Reported measurements

When HgMg3 (Na3As type, P63/mmc, Z = 2) is measured, the unit cell volume is 177 Å³.